1. RhPtAl2 in #123: SCAN (remark: doubtful: the cell and its end members may not have kept one structure) mixing enthalpy with respect to Pm-3m RhAl and Pm-3m PtAl -22.06 meV atom⁻¹